Simulation summary

cubic Ag2O in Pn-3m; PBE+D3(BJ); volume of the conventional unit cell 107.5 Å³; number of atoms in the cell 6; volume per atom 17.91 Å³